{"compound": "BaSrMg6Ag4", "space_group": "Pmma, #51", "system": "superlattice period 2 + 2", "method": "r2SCAN", "mean interatomic distance between barium and its 18 nearest neighbouring atoms [angstrom]": 3.757}